DFT results

Zn2Ag3CuSi2S8 (P1) | PBEsol | conventional cell volume: 311.6 Å³ | number of formula units Z: 1
ScNi5Al2 (I4/mmm) | r²SCAN | conventional cell volume: 193.8 Å³ | number of formula units Z: 2 | volume per atom: 12.11 Å³
davidlloydite (Zn3(AsO4)2·4H2O) | r2SCAN+rVV10 | conventional cell volume (Z = 1): 237.5 Å³
HgGeH6 (Fm-3m) | LDA | conventional cell volume: 373.3 Å³ | number of formula units Z: 4 | volume per atom: 11.66 Å³